Simulation summary

compound; space group; theory; remark; result
Cs4Cu2PdS6; P-1; r2SCAN; -; "unit cell volume 383.0 Å³; number of formula units Z 1"
Li2Ta2P3Cl3; Amm2, #38; PBE; -; volume of the conventional unit cell (20 atoms) 373.4 Å³
FeSc2GaO6; Pna2_1, #33; r²SCAN+U; -; conventional cell volume (Z = 4) 458.0 Å³
NaHgSbO4; I-4, #82; r2SCAN; -; "cell volume 256.9 Å³; number of atoms in the cell 14"
Ge3Si5; P-4m2; Tersoff (force field); -; "conventional cell volume 167.6 Å³; number of atoms in the cell 8"
KNaCdO2; C2/m; LDA; -; "unit cell volume 322.6 Å³; number of formula units Z 4; volume per atom 16.13 Å³"
U2NpZrN4; P2/m, #10; r2SCAN; -; unit cell volume (8 atoms) 112.7 Å³
B2 LaMg; -; r2SCAN; -; "conventional cell volume 62.86 Å³; number of formula units Z 1"
rock-salt calcium sulphide; Fm-3m, #225; PBEsol; -; "unit-cell volume 179.3 Å³; number of atoms in the cell 8"
Po3O4Te2; R-3m, #166; r²SCAN+rVV10; -; "unit-cell volume (hexagonal axes) 547.0 Å³; number of formula units Z 3"
CsAuBr3; C2/m, #12; PBE; -; "unit-cell volume 744.1 Å³; number of formula units Z 4"
CSi3; Pm, #6; LDA; -; cell volume V (Z = 3) 172.6 Å³
K2CuInCl6; R3; rev-vdW-DF2; -; cell volume (hexagonal axes, Z = 3) 795.9 Å³
MnFe2Ni3; Pmma, #51; MEAM (force field); -; "cell volume V 138.8 Å³; number of atoms in the cell 12"
CsMgVI6; C2, #5; r²SCAN+U+rVV10; -; volume of the unit cell (Z = 2) 796.5 Å³
In2Al3AsSb4; R3m; r²SCAN+D3(BJ); -; "cell volume (hexagonal axes) 895.9 Å³; number of atoms in the cell 30; volume per atom 29.86 Å³"
silicon (Si); Pm, #6; PBE; -; "unit cell volume (19 atoms) 381.3 Å³; volume per atom 20.07 Å³"
SrAu2SnSe4; I222, #23; MACE-MPA-0 (machine-learned potential); doubtful: it relaxed to a cell whose proportions differ from the given one's by over 8%; "cell volume V 479.0 Å³; number of formula units Z 2; volume per atom 29.94 Å³"
LuRu3Si2; P6/mmm; PBEsol; -; cell volume (6 atoms) 92.84 Å³
Ag2AsSe3; Imm2, #44; r2SCAN; -; unit-cell volume (12 atoms) 309.7 Å³
RuZnP; Pnma, #62; r2SCAN; -; "volume of the conventional unit cell 168.1 Å³; number of formula units Z 4"
nickel monoaluminide (NiAl); R-3m, #166; EAM (force field); -; "cell volume (hexagonal axes, 6 atoms) 73.42 Å³; volume per atom 12.24 Å³"
Ba2RhAuZn6; Fm-3m, #225; r2SCAN; -; "unit cell volume 945.2 Å³; number of atoms in the cell 40"
Y5Pd2In4; Pbam, #55; r2SCAN; -; "unit cell volume 536.6 Å³; number of atoms in the cell 22; volume per atom 24.39 Å³"